r²SCAN+rVV10 predicts that PdPtBr4 [P42/m] has a total magnetic moment per formula unit of 0.00 μB. r2SCAN predicts that cubic Mn2Tc3C [P4_132] has a total magnetic moment per formula unit of 0.00 μB. HSE06 gives orthorhombic HfCaF6 [Cmcm] a total magnetic moment per formula unit of 0.00 μB. rev-vdW-DF2+SOC predicts that trigonal VTi2S2Se4 [P3m1] (remark: another spin order may be lower) has a total magnetic moment per formula unit of 0.67 μB. r²SCAN+U predicts that monoclinic V2ZrMnO8 [C2/m] has a total magnetic moment per formula unit of 0.00 μB. HSE06 predicts that zinc-blende ZnO has a total magnetic moment per formula unit of 0.00 μB. r2SCAN gives orthorhombic Cu2OCl2 [Fddd] a total magnetic moment per formula unit of 0.00 μB. r2SCAN predicts that orthorhombic Al6Fe [Cmcm] has a total magnetic moment per formula unit of 0.00 μB. r2SCAN predicts that tetragonal Fe2MnScC [P4/mmm] has a total magnetic moment per formula unit of 7.29 μB. r2SCAN predicts that TaNi5Te2 [I4/mmm] has a total magnetic moment per formula unit of 0.00 μB. r²SCAN+rVV10 predicts that monoclinic Cd3HgTl2Te5 [Pm] has a total magnetic moment per formula unit of 0.00 μB. r²SCAN+rVV10 gives monoclinic CdHg2TeSeS [Cc] a total magnetic moment per formula unit of 0.00 μB. r2SCAN gives tetragonal PdRh3La2NaGe3 [P-4m2] a total magnetic moment per formula unit of 0.00 μB. HSE06 predicts that Y2CoMnO6 [P21/c] has a total magnetic moment per formula unit of 6.0 μB. r2SCAN predicts that rhombohedral NiLa2LiO6 [R-3] has a total magnetic moment per formula unit of 1.0 μB. r²SCAN+U gives orthorhombic Fe3O4 (ferroferric oxide) [Cmcm] a total magnetic moment per formula unit of 0.00 μB. HSE06+D3 predicts that monoclinic PTe16Se7O56 [Cm] has a total magnetic moment per formula unit of 0.00 μB. HSE06 predicts that monoclinic CoCuNa2F6 [P2_1/c] has a total magnetic moment per formula unit of 0.00 μB. r²SCAN+rVV10 gives C17H12MnNO4 [P-1] a total magnetic moment per formula unit of 0.00 μB. r2SCAN gives orthorhombic CaSiN2 (calcium silicon nitride) [P2_12_12_1] a total magnetic moment per formula unit of 0.00 μB. optB86b-vdW predicts that Hf2MoTe2 [I4/mmm] has a total magnetic moment per formula unit of 0.00 μB. HSE06 gives orthorhombic VSr3Sb3 [Cmce] (remark: the magnetic order is undecided) a total magnetic moment per formula unit of 1.00 μB. rVV10 predicts that cubic Sn3U [Pm-3m] (remark: not the ground state; doubtful) has a total magnetic moment per formula unit of 2.10 μB. r2SCAN predicts that monoclinic Sn2MnLiF11 [C2/m] (remark: another spin order may be lower) has a total magnetic moment per formula unit of 5.00 μB.